Simulation summary

Task: estimate the DFT-r2SCAN result for hexagonal Rh6LaSi4 (P-6m2, hexagonal).
Answer: calculated band-gap energy 0.00 eV

Q: What does DFT-HSE06 give for a S antisite on the Si site (S_Si) in HP2-SiS2 (at (0.2, 0.13, 0.66) on a 4e lattice site)?
A: The ε(1-/2-) − E_v is 2.62 eV and the E_c − ε(1-/2-) is 1.24 eV.

Task: estimate the r2SCAN+rVV10 with HSE06 band edges result for Pm-3m PdCu3(100)/Pnma SrH2(100) (remark: this method failed a lab check: a barrier's change between two metals on one substrate).
Answer: n-type barrier height 1.67 eV and p-type barrier height 2.54 eV

Task: estimate the r2SCAN+rVV10 result for rhombohedral USc3K4Te8 (R-3m, rhombohedral).
Answer: average atomic basin volume of potassium from Bader analysis 22.2 Å³, average atomic basin volume of scandium from Bader analysis 12.3 Å³, average atomic basin volume of uranium from Bader analysis 23.6 Å³ and average atomic basin volume of tellurium from Bader analysis 47.9 Å³

Task: estimate the DFT-r2SCAN result for a (01-15)-oriented rhombohedral Ti3C2 surface (R-3m, rhombohedral).
Answer: E_vac − E_F 3.89 eV

Task: estimate the DFT-r2SCAN result for a (20-1)-oriented monoclinic Ga2Ag2Se3S surface (C2, monoclinic) (Ag termination above S, from the bulk band edges).
Answer: VBM depth below vacuum 5.60 eV

Task: estimate the DFT (LDA) result for monoclinic Hg2SbPO4I2 (Pm, monoclinic).
Answer: volume 19.7 Å3/atom

Task: estimate the DFT-HSE06 result for monoclinic Pa5LiS8 (C2, monoclinic).
Answer: calculated band-gap energy 0.00 eV

Task: estimate the r2SCAN+rVV10 result for Al-Y-Hf-O glass (cation ratio Al:Y:Hf = 62:21:17) (remark: a learned potential made the glass).
Answer: material density 4.952 g/cm3, elastic modulus (E) 141.161 GPa, mean cationic coordination number ⟨CN⟩ 5.276, average bond distance 2.005 Å and ΔE_f -3.458 eV atom⁻¹

Q: What does r2SCAN+rVV10 give for P6_3/mmc LiNbO2(0001) with a Pm-3m FeNi3(111) overlayer?
A: The shortest film–substrate distance is 2.58 Å and the interfacial dipole shift is 3.45 eV.

Task: estimate the DFT-HSE06 result for Y2Ru3 (Cmce).
Answer: calculated band-gap energy 0.00 eV

Q: What does rMS-RPBEl give for rhombohedral In2CdSiO6 (R3, rhombohedral)?
A: The CBM effective mass is 0.20 m_e.

Q: What does r2SCAN+U+rVV10 give for monoclinic MoOF (C2/m, monoclinic)?
A: The distance to the convex hull is 194 meV atom⁻¹ and the D_calc is 5.73 g/cm3.

Q: What does DFT-r2SCAN give for monoclinic PtCuBa3O6 (C2/c, monoclinic)?
A: The phonon cut-off frequency ν_max is 596 cm⁻¹, the mean phonon frequency is 276 cm⁻¹, the Θ_D from the first moment of the phonon DOS is 529 K, the largest frequency gap in the phonon band structure is 0 cm⁻¹, the zero-point vibrational energy is 51.3 meV atom⁻¹ and the mass-specific isochoric heat capacity at 298 K is 0.300 J/g·K.

Task: estimate the DFT-HSE06 result for monoclinic V4CaO11 (C2/m, monoclinic).
Answer: calculated direct band gap 3.50 eV

Task: estimate the BEEF-vdW result for monoclinic Sc4GeSe3 (P2/c, monoclinic).
Answer: average DOS within approximately ±0.4 eV of the Fermi level 0.462 states/eV per atom

Q: What does DFT-HSE06 give for a Zr atom occupying a Nd lattice site (Zr_Nd) in monoclinic Sc2NdNa3Te6 (C2/m, monoclinic) (remark: 4f levels left out)?
A: The ε(1+/0) − E_v is 1.08 eV and the E_c − ε(1+/0) is 0.44 eV.

Task: estimate the r2SCAN + SOC result for conduction electrons in tetragonal CuSrTeF (P4/nmm, tetragonal).
Answer: peak thermoelectric power factor per relaxation time at 300 K for a thermopower magnitude of 100 μV/K or more 3.3 ×10¹⁰ W/(m K² s), peak thermoelectric power factor per relaxation time at 600 K for a thermopower magnitude of 100 μV/K or more 9.1 ×10¹⁰ W/(m K² s) and peak thermoelectric power factor per relaxation time at 900 K for a thermopower magnitude of 100 μV/K or more 38 ×10¹⁰ W/(m K² s)

Q: What does r2SCAN+rVV10 give for Sr5As3H (P63/mcm)?
A: The in-plane electron effective mass m*_ab is 1.2 m_e and the m_e* along c is 0.47 m_e.

Task: estimate the DFT-HSE06 result for rhombohedral SmKTe2 (R-3m, rhombohedral).
Answer: intrinsic Seebeck coefficient at 900 K -136 uV/K

Q: What does PET-OMat-S (machine-learned potential) give for tetragonal IrFe3 (P4/mmm, tetragonal)?
A: The Voigt–Reuss–Hill shear modulus is 85.92 GPa, the modulus of elasticity (Hill average) is 222.5 GPa, the C11 is 316.6 GPa, the C12 is 76.60 GPa, the C13 is 144.7 GPa and the C33 is 261.1 GPa.

Q: What does r2SCAN with HSE06 band edges give for a native O interstitial (O_i) in β-TaLi3O4 (at the defect's most favorable μ limit)?
A: The ΔE_f(q = +1) with the Fermi energy at the VBM is 1.37 eV, the ΔE_f(q = 0) with the Fermi energy at the VBM is 2.64 eV, the ΔE_f(q = -1) with the Fermi energy at the VBM is 6.65 eV and the ΔE_f(q = -2) with the Fermi energy at the VBM is 10.38 eV.

Q: What does r2SCAN+rVV10 give for Rb3YAc2S6 (C2/m)?
A: The ΔE_f is -2.17 eV atom⁻¹.

Task: estimate the DFT-r2SCAN result for monoclinic Cr2Ag2AsS6 (C2/m, monoclinic) (remark: has imaginary modes; may be too low, without LO-TO splitting).
Answer: phonon cut-off frequency ν_max 390 cm⁻¹

Task: estimate the SevenNet-0+D3(BJ) (machine-learned potential) result for M-TaYO4 (C2/c, monoclinic).
Answer: total energy with respect to the P21 structure -80.46 meV atom⁻¹

Q: What does r2SCAN with HSE06 band edges give for an Al atom occupying a Si lattice site (Al_Si) in monoclinic CdAg2SiSe2S2 (C2, monoclinic) (at the defect's most favorable μ limit)?
A: The ΔE_f(q = 0) with the Fermi energy at the VBM is 0.99 eV and the ΔE_f(q = -1) with the Fermi energy at the VBM is 1.14 eV.

Q: What does r2SCAN+U give for tetragonal MoSnMnO6 (P4_2nm, tetragonal)?
A: The ∂E_g/∂p is 18.5 meV/GPa, the calculated derivative of the band gap with respect to ln V is -3.93 eV, the calculated V(∂E_g^dir/∂V) is -4.33 eV, the volume scaling exponent of the magnetic moment is 0.31 and the inverse volume compressibility is 212 GPa.

Task: estimate the r2SCAN+rVV10 result for orthorhombic GaCs3Br4 (Pmn2_1, orthorhombic).
Answer: distance to the convex hull 107 meV atom⁻¹, cohesive energy of the solid 3.04 eV atom⁻¹ and D_calc 3.78 g/cm3

Q: What does DFT-r2SCAN give for tetragonal Al4AuPt (P4/mmm, tetragonal)?
A: The reflectance trough wavelength is 430 nm and the R_min at the reflectivity dip is 11 %.

Task: estimate the DFT-r2SCAN result for tetragonal Ni2MnMgC (P4/mmm, tetragonal).
Answer: ρλ product along the least favorable axis 24.9 ×10⁻¹⁶ Ω m²

Q: What does PET-OMat-S (machine-learned potential) give for the (100) surface of Pt4Pd3Sb (I4/mmm) (9.9 Å film)?
A: The surface energy per unit area is 1.42 J/m².

Task: estimate the DFT-r2SCAN result for the (103) surface of TmCu2Ge2 (I4/mmm).
Answer: ΔE_H2O* (r2SCAN) -0.86 eV, ΔE_NH3* (r2SCAN) -1.09 eV and r²SCAN relative adsorption energy ΔΔE_ads(H2O − NH3) 0.233 eV